Within r²SCAN, MnCrB3 (Cmcm) is found to have an average volume per atom of 8 Å³ per atom.

Within r2SCAN + SOC, cesium hexaiodostannate(IV) double perovskite (remark: The undoped crystal's own electrons and holes change the coefficient by 10 μV/K or more up to 10¹⁸ per cm³ at 300 K, up to 10¹⁹ at 600 K and up to 10²⁰ at 900 K, and the second set's often at heavier doping and lower temperature too. Those values, of which some even have their sign reversed, hang on the gap, and on giving electrons and holes the same relaxation time. r2SCAN usually makes a gap too narrow. HSE06 gives these bands a gap of 0.64 eV) is found to have an intrinsic thermopower at 300 K with a scattering rate proportional to the density of states of -370 μV K⁻¹, an intrinsic thermopower at 600 K with a scattering rate proportional to the density of states of -208 μV K⁻¹ and an intrinsic thermopower at 900 K with a scattering rate proportional to the density of states of -154 μV K⁻¹.

BaCa2Se3 (P-3m1) (at 300 K) was studied in r2SCAN+rVV10, where its 50% thermal conductivity accumulation frequency equals 63 cm^-1 and its 90% thermal conductivity accumulation frequency equals 121 cm^-1.

Within r²SCAN, potassium perbromate (1 0 0) (Pnma) (outermost layer O (out of 3 O), subsurface Br, 2 O (out of 3 O), K, O, O, K and 3 O) is found to have an ESS − EV (filled surface states) of 0.61 eV and a mean tensile surface stress (τ11 + τ22)/2 of 0.2 N/m.

Within r²SCAN, Y4Au9Al13 (P-6m2) is found to have a reflectance at a wavelength of 450 nm of 51 %, a reflectance at a wavelength of 550 nm of 48 %, a reflectance at a wavelength of 633 nm of 52 % and a reflectance at a wavelength of 650 nm of 53 %.

Hf0.48La0.37Al0.15O1.74 glass was studied in r2SCAN+rVV10 (remark: a learned potential made the glass), where its volumetric mass density equals 7.332 g/cc, its E-modulus equals 105.653 GPa, its average coordination number of the cations equals 6.205, its mean bond length equals 2.231 Å and its E_form equals -3.685 eV atom⁻¹.

CsTbMgTe3 (Cmcm) was studied in r2SCAN+rVV10, where its E_f equals -1.5 eV atom⁻¹.

Within LDA, Hg3ZnTe4 (R3m) is found to have a lowest Γ-point phonon frequency excluding acoustic modes (imaginary reported as negative) of 18.90 cm^-1.

Within GGA-PBEsol, Cu4AuTb (F-43m) (in the UAuCu4 lattice) (remark: doubtful) is found to have a mean density of states in a window of roughly ±0.2 eV centred on EF of 1.611 states/eV per atom.

InCoSb (F-43m) was studied in MACE-MPA-0 (machine-learned potential), where its speed of sound (longitudinal, polycrystalline) equals 3.906 km s⁻¹, its isotropic aggregate VS equals 2.149 km s⁻¹ and its Debye temperature from elastic constants equals 263.0 K.

Zr2Ni2Rh (P4/mbm) was studied in r²SCAN, where its real permittivity ε′ at 633 nm equals -1.8 and its imaginary part of the dielectric function at 633 nm equals 18.

AlRh5 (P4/mmm) was studied in PET-OMAD-S (machine-learned potential), where its E_f equals -0.3 eV atom⁻¹.